Computed values

| compound | symmetry | theory | result |
|---|---|---|---|
| K2Pt3O8 | C2/m | r²SCAN+rVV10 | volume of the conventional unit cell 388.4 Å³; number of formula units Z 2 |
| monoclinic Hf₂CsCl₉ | P2/c, monoclinic | r²SCAN+rVV10 | volume of the conventional unit cell (Z = 2) 680.2 Å³ |
| tetragonal Mo₃La₂O₁₂ | P-42₁m, tetragonal | r²SCAN | volume of the conventional unit cell (Z = 2) 646.0 Å³ |
| NaTlS2 | P-6m2 | r²SCAN | volume of the conventional unit cell 109.8 Å³; number of atoms in the cell 4 |
| Cd3ZnSeTe3 | R3m | GGA-PBE | volume of the conventional unit cell (hexagonal axes) 788.8 Å³; number of atoms in the cell 24; volume per atom 32.87 Å³ |
| monoclinic RhMnLi₃O₅ | C2/m, monoclinic | r²SCAN | volume of the conventional unit cell (40 atoms) 348.4 Å³ |
| rhombohedral TiBaO₃ | R3m, rhombohedral | GGA-PBE | volume of the conventional unit cell (hexagonal axes, 15 atoms) 202.1 Å³; volume per atom 13.47 Å³ |
| tetragonal Ga₂CdSc₃ | P4/mmm, tetragonal | HSEsol | volume of the conventional unit cell 114.9 Å³; number of formula units Z 1; volume per atom 19.15 Å³ |
| cubic GaFe₄S₈ | F-43m, cubic | GGA-PBEsol | volume of the conventional unit cell 791.4 Å³; number of atoms in the cell 52 |
| trigonal InCd₆Sr₂ | P-3m1, trigonal | r²SCAN | volume of the conventional unit cell 237.8 Å³; number of formula units Z 1; volume per atom 26.42 Å³ |
| TiOBr | Pmmn | r²SCAN+rVV10 | volume of the conventional unit cell (6 atoms) 107.2 Å³ |
| cubic Sr₂Ge | Fm-3m, cubic | r²SCAN | volume of the conventional unit cell (Z = 4) 447.8 Å³ |
| FeB-type LaSi | - | GGA-PBEsol | volume of the conventional unit cell (Z = 4) 198.2 Å³ |
| monoclinic Ag₂RbSbTe₃ | Cm, monoclinic | r²SCAN+rVV10 | volume of the conventional unit cell 442.0 Å³; number of formula units Z 2 |
| orthorhombic SnBa₃O₄ | Pmn2₁, orthorhombic | r²SCAN | volume of the conventional unit cell 324.0 Å³; number of atoms in the cell 16 |
| rhombohedral NbKO₃ | R3m, rhombohedral | SevenNet-l3i5 (machine-learned potential) | volume of the conventional unit cell (hexagonal axes) 205.3 Å³; number of formula units Z 3 |
| rhombohedral GaIrSrBa | R3m, rhombohedral | r²SCAN | volume of the conventional unit cell (hexagonal axes) 420.9 Å³; number of formula units Z 3 |
| CaMnB3O7 | Cmme | PBE+U | volume of the conventional unit cell 440.2 Å³; number of formula units Z 4 |
| orthorhombic GaLaOSe₂ | Pca2₁, orthorhombic | HSE | volume of the conventional unit cell 440.5 Å³; number of atoms in the cell 20 |
| cubic GaSb | - | SevenNet-l3i5 (machine-learned potential) | volume of the conventional unit cell 234.5 Å³; number of formula units Z 4 |
| W3N | P6322 | r²SCAN+SOC | volume of the conventional unit cell 105.6 Å³; number of formula units Z 2 |
| Sc6Se3Te2O | C2/m | GGA-PBEsol | volume of the conventional unit cell (Z = 2) 475.9 Å³; volume per atom 19.83 Å³ |
| CaZnSn | F-43m | PET-MAD-S 1.6 (machine-learned potential) | volume of the conventional unit cell 295.7 Å³; number of formula units Z 4 |
| cubic Laves phase SrPd2 | Fd-3m | PET-MAD-S 1.6 (machine-learned potential) | volume of the conventional unit cell (24 atoms) 485.1 Å³; volume per atom 20.21 Å³ |
| monoclinic C₃NCl | P2₁/m, monoclinic | r²SCAN+D4 | volume of the conventional unit cell 175.9 Å³; number of formula units Z 2; volume per atom 17.59 Å³ |
| YAu2Zn5 | Immm | r²SCAN | volume of the conventional unit cell 281.3 Å³; number of atoms in the cell 16 |
| C54 Al₂Ru | - | MS1 | volume of the conventional unit cell (Z = 8) 331.5 Å³ |
| calcium ferrite-type In₂SrO₄ | - | r²SCAN | volume of the conventional unit cell (Z = 4) 372.1 Å³ |
| Ho2Zr2O7 | Fd-3m | r²SCAN | volume of the conventional unit cell 1140 Å³; number of atoms in the cell 88 |
| tetragonal Ti₂Na₂As₂O | I4/mmm, tetragonal | vdW-DF3-opt2 | volume of the conventional unit cell 247.8 Å³; number of formula units Z 2; volume per atom 17.70 Å³ |
| cubic Tl₃AsO₄ | I-43m, cubic | r²SCAN | volume of the conventional unit cell 311.5 Å³; number of atoms in the cell 16 |
| tetragonal Al₂MgS₄ | I-4, tetragonal | r²SCANh | volume of the conventional unit cell (Z = 2) 308.8 Å³ |